Computed values

RbLiGeF6 (P312), +2.4% shear strain between [0001] and [1-100] by DFT (r2SCAN) => average nearest-neighbor distance 1.935 Å, shortest center-to-vertex distance in the Li coordination polyhedron 2.027 Å, longest Li–X distance (X = first-shell neighbor) 2.033 Å
cubic Ca4LiB3N6 (Im-3m, #229) by hybrid DFT (HSE06) => calculated minimum direct energy gap 4.18 eV, calculated band gap in the presence of spin-orbit coupling 3.35 eV
monoclinic Er2HoNa3Te6 (C2/m, #12) by r²SCAN+rVV10 shifted to the HSE06 gap (remark: 4f levels left out) => calculated onset–gap separation (E_onset − E_gap) 1.15 eV, lowest photon energy with direct absorption coefficient α_dir ≥ 10 μm⁻¹ 3.04 eV, α at 589 nm (direct transitions only) 0.00 per μm, photovoltaic efficiency limit of a 0.5 μm film from direct optical transitions 2.9 %
tetragonal Zn4BeSe5 (I-4m2, #119) by DFT-PBEsol => hole effective mass (harmonic mean over directions) 0.269 m_0, Voigt–Reuss–Hill shear modulus 32.05 GPa, Hill-averaged Young's modulus 83.06 GPa, C11 117.0 GPa, C12 31.35 GPa
monoclinic Zn2Ba2P3 (C2/m, #12), T/K = 300 by r²SCAN+rVV10 => lattice contribution to the thermal conductivity along a within one grain of size 100 nm 0.85 W/m·K, lattice thermal conductivity κ_L of an individual 100 nm crystallite along the b axis 1.6 W/m·K, lattice thermal conductivity along the c axis within a single 100 nm grain 0.70 W/m·K
hexagonal InMgSc (P-62m, #189) by DFT (r2SCAN) => Fermi-level density of states 0.17 per eV per atom
orthorhombic SZO (Pnma, #62), Li substitutional on Sr by DD-RSH-CAM => zero-phonon line for electron capture in charge state 0 4.84 eV, reorganisation energy λ for electron capture by a centre of charge 0 1.53 eV, mean phonon energy E_ph for capture of an electron by the 0 charge state 53 meV, S (Huang–Rhys, lower bound) for e⁻ capture at q = 0 29.1, classical electron capture barrier ΔE_b (initial charge 0) 1.79 eV, PL peak position for radiative electron capture by the 0 charge state 3.31 eV
monoclinic Pd2GeO6 (C2/m, #12), T/K = 600 by r²SCAN+rVV10 => force from third-order IFCs as % of that from second-order IFCs at classical thermal displacements 17, four-phonon scattering as a percentage of all scattering of heat-carrying phonons 7, percentage of κ_lat carried by phonon coherences 2